Simulation summary

K2TiSi3O9 [R3] | DFT (r2SCAN) | magnetic moment 0.00 μB/formula unit
L12 MnNi3 [Pm-3m] | DFT (PBE) | total spin moment 4.91 μB per formula unit
SmBiO₄ [C2/c, #15] | DFT (r2SCAN) (remark: 4f moments left out) | magnetic moment 0.00 μB per formula unit
Li₂NiH₄ [I4/mmm, #139] | DFT (r2SCAN) | magnetic moment 0.00 μB per formula unit